We ran DFT-r2SCAN on monoclinic Mg₂PbSnSe₄ (space group P2/m) and found that its ΔEf is -0.9 eV/atom.
We ran r2SCAN+U+rVV10 on orthorhombic MnPa₆Cl₁₅ (space group Fmm2) and found that its 3p-projected electron count per Cl site in the occupied bands is 5.2 and its occupied Cl 3p band centre relative to the VBM is -5.17 eV.
When monoclinic Rb₃CeAc₂O₆ (space group C2/m) is calculated with DFT-HSE06, the calculated band-gap energy is 2.4 eV.
We ran HSE12s on tetragonal Ni₃FeAl₄ (space group P4/mmm) (remark: without LO-TO splitting) and found that its highest phonon wavenumber at q = 0 (without LO–TO splitting) is 425 1/cm.